DFT results

Crystal; Space group; System; Functional; Remark; Result
Ir2NiMn; I4/mmm; -; DFT (r2SCAN); -; "imaginary dielectric function ε2 (interband only) at 3 eV 20; imaginary dielectric function ε2 (interband only) at 5 eV 6.1"
Nb5Ti; Cmmm; at a pressure of 7.5 GPa; DFT-PBEsol; -; volume 16.6 A^3/atom
IrSeBr; P3m1; -; r2SCAN+rVV10; -; ΔHf -0.33 eV atom⁻¹
ZrBaH2Cl8; P-1; -; r2SCAN+rVV10; -; ΔHf -1.83 eV atom⁻¹
Ga2ZnS4; P-42m; H interstitial (H_i); r2SCAN with HSE06 band edges; -; "ε(+/−) − Ev 2.45 eV; Ec − ε(+/−) 0.73 eV"
LaLi3P2; P-3m1; -; hybrid DFT (HSE06); -; computed minimum vertical band gap 1.444 eV
ThAlCsTe4; P2_1/m; -; r2SCAN+rVV10; -; "per-atom electron population of the occupied Te(5s) states 1.7; band center ε_5s − E_VBM of occupied Te states -10.67 eV; per-atom electron population of the occupied Te(5p) states 4.5; band center ε_5p − E_VBM of occupied Te states -2.06 eV"
BaYAgO3; P21/m; (100) surface, ending in Ba over O; DFT (r2SCAN); -; surface energy σ 0.90 J/m^2
Pt3NiSc2; Cmmm; -; DFT (r2SCAN); metallic, and in good metals electrons carry most of the heat; "B/G ratio 2.32; longitudinal wave speed cL 4.65 km/s; S-wave velocity VS 2.43 km/s; mean acoustic wave velocity 2.72 km/s; Debye temp. 325 K; κ_min 0.85 W/(m·K)"
AmTh2O6; P-3m1; -; DFT (r2SCAN); -; computed bandgap energy 0.39 eV
EuOHF; C2/m; -; r2SCAN shifted to the HSE06 gap; -; "computed optical absorption onset relative to Eg 0.17 eV; energy at which direct absorption first reaches 10 per micrometre 2.39 eV; absorption coefficient at 589 nm from direct transitions 2.2 per μm; ideal solar cell efficiency for a 0.5 μm thick absorber with direct absorption only 20.6 %"
ZnWSe4; P21212; -; hybrid DFT (HSE06); -; computed bandgap energy 0.00 eV
ScAuBaSe3; P2_1/m; -; HSE06 + SOC; -; "intrinsic electrical conductivity divided by the relaxation time at 600 K 0.0013 ×10¹⁸ per Ω m s; intrinsic electrical conductivity divided by the relaxation time at 900 K 0.034 ×10¹⁸ per Ω m s"
C6H4N2O4; P2_1/c; -; r2SCAN+rVV10; -; "E_above_hull 597 meV/atom; cohesive energy (E_coh) 4.89 eV atom⁻¹; density ρ 1.76 g cm⁻³"
VB(111) contact on RbDyO2(10-14); -; -; r2SCAN+rVV10 with HSE06 band edges; "this method failed a lab check: a barrier's change between two metals on one substrate; 4f levels left out"; "n-SBH 1.16 eV; p-SBH 3.88 eV"
Cu3LaRb2F12; R-3m; -; hybrid DFT (HSE06); -; computed spin-resolved band gap (one channel) 7.49 eV
NbCs2Cl4I2; I4/mmm; -; OFR2; doubtful: it includes the strain energy of another functional's geometry; ΔHf -1.62 eV atom⁻¹
AlPt2O6; Pnnm; -; DFT (r2SCAN); -; "Vzz(Al) 1.03 ×10²¹ V/m²; ηQ(Al) 0.99; absolute value of eQV_zz/h at the aluminum nucleus 3.65 MHz; Al NQR frequency ν_NQR (highest line) 0.968 MHz"
chalcopyrite CdSiSb2; -; Pm-for-Cd substitution (Pm_Cd); r2SCAN+rVV10 with HSE06 band edges; further charges may be stable; "ZPL position for hole capture by a center of charge -1 0.76 eV; reorganization energy for hole capture by the q = -1 defect 0.21 eV; mean phonon energy Eph for capture of a hole by the -1 charge state 18 meV; lower-bound estimate of the Huang–Rhys parameter S for hole trapping in charge state -1 11.6; classical activation barrier to radiationless hole capture at a centre of charge -1 0.35 eV; PL peak position for radiative hole capture by the -1 charge state 0.54 eV"
GaNi2Zn; P4/mmm; -; hybrid DFT (HSE06); without LO-TO splitting; ω_max(Γ) 258 cm^-1
MgFeC2O6; P-1; -; r2SCAN+U; -; "B/G ratio 2.23; longitudinal wave speed cL 7.44 km/s; S-wave velocity VS 3.95 km/s; mean acoustic wave velocity 4.41 km/s; Debye temp. 619 K; κ_min 1.9 W/(m·K)"
X1-Lu2SiO5; -; (100) surface plane, outermost layer O, subsurface LuO, from the bulk band edges; DFT (r2SCAN); -; surface electron affinity (EA) 1.22 eV
Ni2IrSb6; P-31m; -; DFT (r2SCAN); -; "rigidity modulus 70.2 GPa; tensile modulus 173 GPa; Poisson ratio 0.23; density ρ 8.90 g cm⁻³; bulk modulus under hydrostatic loading 106 GPa; elastic anisotropy index Aᵁ 0.42"
CaCl2·6H2O; P321; -; r2SCAN+rVV10 and r2SCAN; -; "maximum e33 over all directions 0.02 C/m2; maximum longitudinal piezoelectric strain coefficient 1.2 pC/N; maximum piezoelectric strain constant in shear 2.9 pC/N; magnitude of the piezoelectric charge constant under hydrostatic pressure 0.0 pC/N; longitudinal g_max 23.7 mV m/N; largest squared electromechanical coupling coefficient for thickness vibration 0.0 %"
chalcopyrite CuBSe2; I-42d; -; vdW-DF-cx; -; volume 17.4 A^3/atom
Ti2P3O12; R-3c; (01-12) surface plane, outermost layer O, subsurface PO2; DFT (r2SCAN); -; outward shift δz of outer O atoms with respect to mid-slab -0.06 Å
Co16Sc6Si7; Fm-3m; -; DFT (r2SCAN); -; bulk elastic modulus 161 GPa
Zr2Ni3AgAl2; P3m1; -; DFT (r2SCAN); -; "bare conduction-electron plasma energy Ep 3.26 eV; smallest principal Drude plasma energy ħω_p 1.64 eV; energy of the lowest plasmon mode 14.83 eV; opaque-surface solar absorptance α_sol 49 %; visible light transmittance of a 10 nm film 22 %; hyperbolic bandwidth 0.00 eV"
NaCaCrH6; F-43m; -; hybrid DFT (HSE06); -; computed minimum direct band gap 4.86 eV
VHfS4; P2/m; -; r2SCAN+rVV10; -; "largest atom-resolved magnetic moment 1.15 Bohr magnetons; spontaneous magnetization 0.10 T; Fermi-level spin polarization magnitude 96 %; ferromagnetic stabilization energy relative to the lowest competing magnetic order 4 meV per magnetic atom"
SbAsTeSe2; R3m; -; hybrid DFT (HSE06); -; computed bandgap energy 0.70 eV
Al6Ga12Zn; R-3; -; DFT (r2SCAN); -; "minimum zinc–gallium bond distance d_min 2.60 Å; minimum gallium–aluminum bond distance d_min 2.63 Å"